Computed values

ScAuBa2O4 (space group P4/mmm) / r²SCAN with spin–orbit coupling / VB spin splitting 0.00 meV / linear spin-splitting coefficient for holes 0.00 eV Å / magnitude of the conduction-band spin splitting 0.00 meV / SOC-induced spin-splitting parameter α (conduction band) 0.00 eV Å
Ni3Hf2 (space group I4/mmm) / r2SCAN / average Hf Bader charge 1.48 e / average Ni Bader charge -0.99 e